{"compound": "CaPtP", "space_group": "#109", "method": "r2SCAN", "electron occupation of the 5d subshell per platinum atom": 9.1, "Pt 5d-band center vs. EF (occupied states) [eV]": -3.68, "electron occupation of the 3p subshell per phosphorus atom": 4.1, "P 3p-band center vs. EF (occupied states) [eV]": -3.69}
{"compound": "Ag12GaAl6", "space_group": "#148", "method": "r2SCAN", "electron occupation of the 4d subshell per silver atom": 9.8, "Ag 4d-band center vs. EF (occupied states) [eV]": -5.60, "electron occupation of the 4s subshell per gallium atom": 1.5, "Ga 4s-band center vs. EF (occupied states) [eV]": -6.42, "electron occupation of the 4p subshell per gallium atom": 2.6, "Ga 4p-band center vs. EF (occupied states) [eV]": -3.41}
{"compound": "Sc6FeRh5", "space_group": "#71", "method": "r2SCAN", "electron occupation of the 3d subshell per scandium atom": 1.8, "Sc 3d-band center vs. EF (occupied states) [eV]": -2.30, "electron occupation of the 3d subshell per iron atom": 7.0, "Fe 3d-band center vs. EF (occupied states) [eV]": -1.06, "electron occupation of the 4d subshell per rhodium atom": 8.4, "Rh 4d-band center vs. EF (occupied states) [eV]": -2.78}
{"compound": "Y3BiSe2", "space_group": "#164", "method": "r2SCAN+rVV10", "electron occupation of the 4d subshell per yttrium atom": 2.1, "electron occupation of the 6s subshell per bismuth atom": 1.6, "Bi 6s-band center vs. EF (occupied states) [eV]": -11.45, "electron occupation of the 6p subshell per bismuth atom": 3.8, "Bi 6p-band center vs. EF (occupied states) [eV]": -2.84, "electron occupation of the 4p subshell per selenium atom": 4.6}
{"compound": "NASICON-type MgTi4(PO4)6", "method": "r2SCAN", "electron occupation of the 3d subshell per titanium atom": 1.9, "occupied Ti 3d band centre relative to the VBM [eV]": -4.03, "electron occupation of the 3p subshell per phosphorus atom": 1.0, "occupied P 3p band centre relative to the VBM [eV]": -5.32, "electron occupation of the 2p subshell per oxygen atom": 5.0, "occupied O 2p band centre relative to the VBM [eV]": -3.05}
{"compound": "BaYMg17", "space_group": "#160", "method": "r2SCAN", "electron occupation of the 5p subshell per barium atom": 6.0, "Ba 5p-band center vs. EF (occupied states) [eV]": -13.69, "electron occupation of the 4d subshell per yttrium atom": 2.7, "Y 4d-band center vs. EF (occupied states) [eV]": -1.06}
{"compound": "K2PaNpO6", "space_group": "Fm-3m", "method": "r2SCAN", "electron occupation of the 6d subshell per neptunium atom": 1.5, "occupied Np 6d band centre relative to the VBM [eV]": -4.54, "electron occupation of the 5f subshell per neptunium atom": 3.6, "occupied Np 5f band centre relative to the VBM [eV]": -1.98, "electron occupation of the 2p subshell per oxygen atom": 4.7, "occupied O 2p band centre relative to the VBM [eV]": -3.60}
{"compound": "La4InGe", "space_group": "C2/c", "method": "r2SCAN", "electron occupation of the 5p subshell per indium atom": 2.2, "In 5p-band center vs. EF (occupied states) [eV]": -1.14, "electron occupation of the 4s subshell per germanium atom": 1.4, "Ge 4s-band center vs. EF (occupied states) [eV]": -8.05, "electron occupation of the 4p subshell per germanium atom": 2.8, "Ge 4p-band center vs. EF (occupied states) [eV]": -1.98}